| formula | symmetry | case | method | remark | result |
|---|---|---|---|---|---|
| magnesium orthogermanate (Mg2GeO4) | Imma | T = 300 K | DFT-r2SCAN | - | κ_L 20 W/m·K; lattice contribution to thermal conductivity in the isotopically pure limit 21 W/m·K; phonon thermal conductivity for a grain size of 100 nm 10 W/m·K; thermal diffusivity of the lattice 7.2 mm²/s; volumetric specific heat at constant volume 2.85 MJ/(m³ K); anharmonic phonon linewidth as a percentage of phonon frequency (weighted by heat capacity) 1.2 |
| Ti3SnN | Pm-3m | double counting: fixed, bands: r2scan, kelvin: 600 | r²SCAN+DMFT at 600 K with a fixed double counting | - | DMFT magnetic-ion character of the band-edge states (lesser of the two edge values, 0 if there is no gap or a broad band defines it) 0.00 % |
| ordered Zr1.5Ti0.5BiP | P3m1 | - | SevenNet-l3i5 (machine-learned potential) | - | bulk modulus B 102 GPa |
| Ca3Ti2O7 | Cmc21 | electrons | HSE06 + spin-orbit coupling | - | thermopower at 900 K for a doping level of 1e+18 cm⁻³ -683 μV/K; thermopower at 900 K for a doping level of 1e+19 cm⁻³ -485 μV/K; thermopower at 900 K for a doping level of 1e+20 cm⁻³ -287 μV/K; thermopower at 900 K for a doping level of 1e+21 cm⁻³ -101 μV/K |
| Sc2CrGaC | P4/mmm | - | DFT-r2SCAN | - | ρλ product along the least favorable axis 19.7 ×10⁻¹⁶ Ω m² |
| Hg2GeO4 | Fddd | Hg self-interstitial | r²SCAN+rVV10 with HSE06 band edges | further charges may be stable | transition level (+2/0) above E_v 1.92 eV; transition level (+2/0) below E_c 0.37 eV |
| RhGe2 | C2/m | - | DFT-r2SCAN | - | bulk modulus B 140 GPa |
| ThSi2-type yttrium disilicide | I4_1/amd | Pb at the Y position, 1 in every 10 substituted | DFT-HSE06 | - | energy of substitution 3.91 eV |
| HgPd4F12 | I4/mmm | - | DFT-HSE06 | - | calculated band-gap energy 0.13 eV |
| La3SiN4F | Pnma | - | DFT-r2SCAN | - | elastic tensor component C44 82.2 GPa; elastic tensor component C55 70.6 GPa; elastic tensor component C66 60.3 GPa |
| ordered Hf0.5Zr0.5O2 | Pc | complex of F at the O position and Y at the Hf position, ordered alloy structure | DFT-HSE06 | - | donor level (+1/0) above E_v 0.42 eV; donor level (+1/0) below E_c 5.16 eV; transition level (0/−2) above E_v 5.35 eV; transition level (0/−2) below E_c 0.23 eV |
| HfTi3C3N | R3m | - | DFT-r2SCAN | - | shear modulus G 204 GPa; modulus of elasticity 485 GPa |
| NaReO2F4 | P-42_1m | - | r²SCAN+rVV10 shifted to the HSE06 gap | - | direct absorption onset at α = 1 μm⁻¹ 5.05 eV; calculated absorption onset relative to the band gap 0.00 eV; direct absorption onset at α = 10 μm⁻¹ 5.94 eV; linear absorption coefficient (direct transitions, 589 nm) 0.00 per μm; ideal solar cell efficiency η (thickness L = 0.5 μm, direct absorption) 0.0 % |
| NaCl-type mercury(II) selenide(210) | - | HgSe termination above HgSe | DFT-r2SCAN | - | WF 5.07 eV |
| Mn2NiN | P6_3/mmc | - | DFT-r2SCAN | - | shear modulus G 87.8 GPa; modulus of elasticity 221 GPa; Poisson's ratio σ 0.26; calculated density 7.01 g/cm3; bulk modulus (K) 152 GPa; elastic anisotropy index Aᵁ 0.04 |
| C6H12CuN4OS2 | Cc | - | r²SCAN+rVV10 | - | energy separation between the spin-up and spin-down valence band maxima 0.11 eV; energy separation between the spin-up and spin-down conduction band minima 2.71 eV |
| K3Np(PO4)2 | P2_1/m | - | r²SCAN shifted to the HSE06 gap | - | index of refraction for b-polarized light (589 nm) 1.66; refractive index (589 nm, 37° from c) 1.66; refractive index for 589 nm light polarised at an angle of 37° to the a-axis 1.67 |
| Zn3MnS4 | P3m1 | - | DFT-HSE06 | - | calculated direct gap E_g^dir 3.40 eV |
| C16H26Cl4N2O8Pt | P-1 | - | r²SCAN+rVV10 | - | shear modulus G 7.4 GPa; modulus of elasticity 19.5 GPa; Poisson's ratio σ 0.32; calculated density 2.17 g/cm3; bulk modulus (K) 17.1 GPa; elastic anisotropy index Aᵁ 2.2 |
| B3O2F5 | P2_1 | - | QSGW | - | QSGW direct band gap 15.21 eV |
| V2Te9 | C2/c | - | r²SCAN+rVV10 | - | ∂E_g/∂p -162 meV/GPa; calculated volume deformation potential of the band gap a_V 2.64 eV; calculated volume deformation potential of the minimum direct band gap 2.56 eV; d ln μ/d ln V of the magnetic moment μ 0.47; bulk modulus (K) 16.3 GPa |
| Ba3Hf2O7 | I4/mmm | self-trapped hole | DFT-r2SCAN | - | self-trapping energy 0.48 eV; E_t − E_v 1.46 eV; energy cost of the lattice distortion 0.98 eV; barrier height for site-to-site hopping 0.06 eV |
| LaMnGaO5 | Pbam | - | r²SCAN+U | - | shear modulus G 78.6 GPa; modulus of elasticity 206 GPa; Poisson's ratio σ 0.31; calculated density 6.00 g/cm3; bulk modulus (K) 177 GPa; elastic anisotropy index Aᵁ 0.28 |
| TiNbCo6 | P-6m2 | - | DFT-HSE06 | - | DOS within ~0.4 eV of E_F 0.549 states/eV per atom |
| potassium orthotungstate (K2WO4) | C2/m | - | DFT-r2SCAN | - | d_NN(W–O) 1.78 Å; d_NN(K–O) 2.66 Å |
| La2Ir3PdSn4 | P-4m2 | - | DFT-r2SCAN | - | La-site V_zz 6.16 ×10²¹ V/m²; quadrupole asymmetry parameter for lanthanum 0.45; magnitude of the La quadrupole coupling constant 30.7 MHz; highest La NQR frequency 6.43 MHz; Pd-site V_zz 6.54 ×10²¹ V/m²; quadrupole asymmetry parameter for palladium 0.00 |
| Mg8PtGe2 | C2/m | - | DFT-r2SCAN | - | plasma energy ħω_p 3.37 eV; v_F,rms 6.41 ×10⁵ m/s; electrical resistivity times electron MFP 29.1 ×10⁻¹⁶ Ω m²; smallest principal plasma frequency 2.94 eV; largest intraband plasma frequency 3.82 eV; electrical resistivity times electron mean free path (ρ·λ) for transport along the best axis 23.4 ×10⁻¹⁶ Ω m² |
| Sc3Rh2 | P4/mmm | - | DFT-r2SCAN | - | Sc 3d orbital occupancy per atom 1.8; mean energy of the filled scandium 3d states measured from the Fermi level -2.07 eV; Rh 4d orbital occupancy per atom 8.4; mean energy of the filled rhodium 4d states measured from the Fermi level -2.93 eV |
| Ra2CoB6O12 | R-3 | - | r²SCAN+U | - | Ra-site V_zz 16.2 ×10²¹ V/m²; quadrupole asymmetry parameter for radium 0.03; Co-site V_zz 8.85 ×10²¹ V/m²; quadrupole asymmetry parameter for cobalt 0.44; magnitude of the Co quadrupole coupling constant 89.9 MHz; highest Co NQR frequency 18.9 MHz |
| Ca2Cu3Zn4Al | P-4m2 | - | DFT-r2SCAN | - | magnitude of the Al quadrupole coupling constant 3.45 MHz; highest Al NQR frequency 1.03 MHz |
| Co2ZrGe | Fm-3m | - | DFT-r2SCAN | - | DOS at the Fermi level 0.18 per eV per atom |
| ordered RuSe0.5S1.5 | P2_1 | - | r²SCAN + spin-orbit coupling | The undoped crystal's own electrons and holes change the coefficient by 10 μV/K or more up to 10¹⁸ per cm³ at 600 K and up to 10²⁰ at 900 K, and the second set's often at heavier doping and lower temperature too. Those values, of which some even have their sign reversed, hang on the gap, and on giving electrons and holes the same relaxation time. r2SCAN usually makes a gap too narrow. HSE06 gives these bands a gap of 1.45 eV | thermoelectric power of the undoped crystal at 600 K -436 μV/K; thermoelectric power of the undoped crystal at 900 K -296 μV/K |